1. Sc6As5Te (C2/m): r2SCAN unit cell volume (Z = 2) 510.7 Å³, volume per atom 21.28 Å³
2. orthorhombic YLiSSe (Cmm2): HSE06 unit cell volume 359.6 Å³, number of atoms in the cell 16, volume per atom 22.48 Å³